{"compound": "ZnAgIn2Al6", "space_group": "Amm2, orthorhombic", "method": "HSE", "electronic DOS in a window of about ±0.4 eV centered on the Fermi energy [states/eV per atom]": 0.292, "Voigt–Reuss–Hill shear modulus [GPa]": 29.02, "modulus of elasticity (Hill average) [GPa]": 75.48, "highest zone-center phonon frequency of the computed cell [cm-1]": 360.8, "enthalpy of mixing ΔH_mix from the Cm end members ZnInAl3 and AgInAl3 [meV per atom]": -1.592, "VRH Poisson's ratio": 0.300}
{"compound": "Ag3Cu", "space_group": "P4/nmm", "method": "r2SCAN+SOC", "electronic DOS in a window of about ±0.4 eV centered on the Fermi energy [states/eV per atom]": 0.282}
{"compound": "RuCu4Al5", "space_group": "Cm, monoclinic", "system": "neutral Cu-on-Al antisite (CuAl) (next to 5 Cu and 1 Ru), periodic cell with 30 atoms", "method": "HSE", "electronic DOS in a window of about ±0.4 eV centered on the Fermi energy [states/eV per atom]": 0.279}
{"compound": "Nb3GeO6", "space_group": "P6_322, hexagonal", "system": "+1.6% (0001) biaxial strain, out-of-plane dimension fixed", "method": "GGA-PBEsol", "electronic DOS in a window of about ±0.4 eV centered on the Fermi energy [states/eV per atom]": 0.435, "strain energy per atom [meV per atom]": 8.949, "⟨σ∥⟩ (tension positive) [GPa]": 6.937}